First-principles data

r²SCAN+D3(BJ)-ATM predicts that RbAlBr5Cl in P1 has a mean electronic relative permittivity of 2.733 and a long-wavelength refractive index (mean over directions) of 1.653.
DFT-HSE06 predicts that RbNaOsF6 in P312 has a calculated band gap of 2.32 eV.
r²SCAN+rVV10 predicts that hexagonal GaN(11-20) covered by MoC(11-20) has a shortest distance across of 1.51 Å and an interface dipole of 0.593 eV.
DFT-r2SCAN predicts that Sr4In in P21/c has a density of 3.23 g/cm³, an energy above competing phases of 23 meV/atom, a cohesive energy of 2.17 eV/atom and a states at Fermi level of 0.51 per eV per atom.